Crystal	Symmetry	Case	Functional	Remark	Result	experimental value
WNbSiGe	Pmm2	-	PET-OMAD-S (machine-learned potential)	-	lowest zone-centre optic mode frequency (negative when imaginary) 96.01 cm^-1	-
Ta2O2(SO4)3	Pna21	-	r2SCAN	-	distance to the convex hull 0.0 meV atom⁻¹; E_coh 5.30 eV atom⁻¹; mass density 4.47 g/cc; formation enthalpy with spin-orbit coupling -1.903 eV atom⁻¹	-
R-3m GaGeTe(0001) covered by P63/mcm Zr5Ge3(0001)	-	-	r2SCAN+rVV10	this method failed a lab check: work of separation	interfacial work of separation 1.65 J m⁻²	-
scheelite-type barium molybdate(VI)	I41/a, No. 88	single point on the r2SCAN geometry	r2SCANh	-	computed E_g^dir 5.35 eV	optical gap = 4.3 eV (scheelite, powder, solid-state synthesis at 900 C, crystallite size 154 nm, UV-Vis absorption)
ZnSr2O3	Pnma, No. 62	+1% biaxial strain parallel to (100)	MACE-MPA-0 (machine-learned potential)	-	E_strain 1.209 meV atom⁻¹; average of the two in-plane principal stresses (tension taken as positive) 1.241 GPa	-
W4Sr7O19	C2/m, No. 12	mobile electrons	r2SCAN with spin–orbit coupling	-	Seebeck coefficient (1e+18 cm⁻³ doping, 300 K) -660 μV/K; Seebeck coefficient (1e+19 cm⁻³ doping, 300 K) -461 μV/K; Seebeck coefficient (1e+20 cm⁻³ doping, 300 K) -263 μV/K; Seebeck coefficient (1e+21 cm⁻³ doping, 300 K) -75 μV/K	-
tetragonal monostrontium ruthenate	I4/mcm, No. 140	-	r2SCAN	-	mean Bader effective charge Q_B of Sr 1.63 e; mean Bader effective charge Q_B of Ru 1.84 e; mean Bader effective charge Q_B of O -1.16 e	-
Au4CuSi	P-1, No. 2	-	r2SCAN	-	elastic shear modulus 23.4 GPa; Young's modulus of elasticity 66.1 GPa; Poisson's ratio σ 0.41; mass density 14.5 g/cc; modulus of hydrostatic compression 126 GPa; universal anisotropy index A^U 1.3	-
Cu6NbVTe8	P-42m	-	r2SCAN+rVV10 shifted to the HSE06 gap	-	static refractive index n(0) 3.28; high-frequency relative permittivity 10.7; refractive index at 589 nm 4.40; Δn(λ → ∞) 0.004; Δn(589 nm) 0.272; lowest photon energy with direct absorption coefficient α_dir ≥ 1 μm⁻¹ 1.68 eV	-
Ba2NiNbO6	P63/mmc	-	r2SCAN+U	-	maximum local magnetic moment 1.72 Bohr magnetons; volume magnetization μ_0M 0.00 T; magnetic energy difference ΔE = E_other − E_FM (lowest-energy other order) -2 meV per magnetic atom	-
AgSbP2S6	P-1, No. 2	-	r2SCAN+rVV10	-	second-order elastic constant C24 5.7 GPa; second-order elastic constant C25 1.7 GPa; second-order elastic constant C26 0.7 GPa; second-order elastic constant C34 10.3 GPa; second-order elastic constant C35 -3.2 GPa; second-order elastic constant C36 1.8 GPa	-
amorphous SiO2/largely crystalline HfO2 with a mixed oxide layer of 75% W and 25% Ce	-	-	r2SCAN	a learned potential made the glass	threshold-voltage change (ΔV_TH) -0.380 V; change in thickness on adding the layer 4.060 angstrom; (E − E_crystalline oxide) per cation 0.175 eV	-